Q: What does r2SCAN give for Sc₂ZrSe₄ (Cmmm)?
A: The density of states within about 0.2 eV of the Fermi energy is 0.522 states/eV per atom.

Q: What does PBEsol give for Ti₂RuNi₂Ag₅ (P4/mmm)?
A: The density of states within about 0.2 eV of the Fermi energy is 1.026 states/eV per atom, the spin polarization near the Fermi level is -8.97 %, the polycrystalline shear modulus in the Voigt-Reuss-Hill approximation is 52.64 GPa, the isotropic Young's modulus in the Voigt–Reuss–Hill (VRH) scheme is 140.7 GPa, the second-order elastic constant C11 is 208.5 GPa and the second-order elastic constant C12 is 96.08 GPa.